Calculated properties

Task: estimate the LDA result for Hf₃N (space group No. 182).
Answer: density of states within about 0.2 eV of the Fermi level 0.470 states/eV per atom

Task: estimate the r2SCAN result for Fe2ZrGe (space group Fm-3m).
Answer: permittivity at 633 nm (ε1) 6.5 and permittivity at 633 nm (ε2) 16

Q: What does HSE06 give for TaPt (space group No. 123)?
A: The volume is 16.0 Å³/atom.

Task: estimate the HSE06 result for double perovskite Ca₂FeOsO₆ (space group No. 14).
Answer: sizes of the largest moments within atomic spheres (Fe) 4.00 μB and sizes of the largest moments within atomic spheres (Os) 1.36 μB